Simulation summary

Task: estimate the r²SCAN result for orthorhombic Na2CoS2 (Ibam, orthorhombic).
Answer: unit-cell volume (Z = 4) 406.4 Å³

Task: estimate the r²SCAN result for Li2MgPb (Fm-3m).
Answer: unit-cell volume 311.5 Å³ and number of atoms in the cell 16

Task: estimate the PBEsol result for Y2S3 (P-3m1).
Answer: unit-cell volume (Z = 1) 112.8 Å³

Q: What does LDA give for tetragonal CaPbSn2O6 (P4/mmm, tetragonal)?
A: The unit-cell volume is 129.7 Å³ and the number of formula units Z is 1.

Q: What does r²SCAN give for LuBiO4 (P21/c)?
A: The unit-cell volume is 313.7 Å³ and the number of atoms in the cell is 24.

Q: What does PBEsol give for orthorhombic Pr2Rh2Cu (Cmce, orthorhombic)?
A: The unit-cell volume is 405.4 Å³ and the number of formula units Z is 4.

Task: estimate the r²SCAN result for orthorhombic Y3Ni2Si2 (Pbcm, orthorhombic).
Answer: unit-cell volume (Z = 4) 530.3 Å³

Q: What does MS2 give for CaCuGaAl2 (I4mm)?
A: The unit-cell volume is 185.1 Å³ and the number of atoms in the cell is 10.

Q: What does PET-OMat-S (machine-learned potential) give for orthorhombic Cd3Y6Al2In (Immm, orthorhombic)?
A: The unit-cell volume is 610.1 Å³ and the number of formula units Z is 2.

Q: What does r²SCAN+U give for monoclinic Na2PbNiO4 (P2/c, monoclinic)?
A: The unit-cell volume (Z = 2) is 189.8 Å³.

Task: estimate the r²SCAN result for rock-salt ZnO.
Answer: unit-cell volume 78.32 Å³, number of atoms in the cell 8 and volume per atom 9.790 Å³

Task: estimate the r²SCAN+D3(BJ) result for triclinic HfTiTe4 (P-1, triclinic).
Answer: unit-cell volume 694.7 Å³, number of formula units Z 4 and volume per atom 28.95 Å³

Task: estimate the BEEF-vdW result for fluorite-type PtSn2.
Answer: unit-cell volume 287.8 Å³ and number of formula units Z 4

Task: estimate the HSE06 result for cubic V6CuAu (Pm-3, cubic) (remark: doubtful).
Answer: unit-cell volume 108.2 Å³ and number of formula units Z 1

Q: What does r²SCAN give for trigonal Pb2CdBeS4 (P3m1, trigonal)?
A: The unit-cell volume (8 atoms) is 209.4 Å³ and the volume per atom is 26.17 Å³.

Q: What does r²SCAN give for NiSi2 (Fm-3m)?
A: The unit-cell volume (Z = 4) is 156.0 Å³.

Task: estimate the r²SCAN result for monoclinic Sr2CoAlO5 (Cc, monoclinic).
Answer: unit-cell volume (Z = 4) 470.5 Å³

Q: What does MACE-MPA-0 (machine-learned potential) give for α-Ti3AlC2?
A: The unit-cell volume (Z = 2) is 152.4 Å³.

Q: What does PBE give for orthorhombic NaInSnO4 (Pmc2_1, orthorhombic)?
A: The unit-cell volume (Z = 2) is 183.2 Å³ and the volume per atom is 13.09 Å³.

Task: estimate the rVV10 result for trigonal InAlSb2 (P3m1, trigonal).
Answer: unit-cell volume 133.9 Å³, number of atoms in the cell 4 and volume per atom 33.49 Å³

Q: What does HSE06 give for MgAlGaO4 (Imma)?
A: The unit-cell volume (28 atoms) is 276.7 Å³.

Task: estimate the HSE06 result for tetragonal SrCu2O4 (I4_1/a, tetragonal).
Answer: unit-cell volume (Z = 4) 335.2 Å³

Q: What does r²SCAN give for Pd3Cu2In (P-6m2)?
A: The unit-cell volume (6 atoms) is 90.65 Å³ and the volume per atom is 15.11 Å³.

Task: estimate the PET-OMAD-S (machine-learned potential) result for anhydrite (CaSO4) (Cmcm, orthorhombic).
Answer: unit-cell volume (Z = 4) 303.2 Å³